Simulation summary

O10 Si3 Sr1 Y2 (space group P-1, no. 2), Nd_{Y}, 2i site, fractional coordinates 0.36, 0.75, 0.99, growth regime where this defect forms most readily by r2SCAN with HSE06 band edges (remark: further charges may be stable) → formation energy E_f of the defect with charge 0 for a Fermi level at the top of the valence band 0.01 eV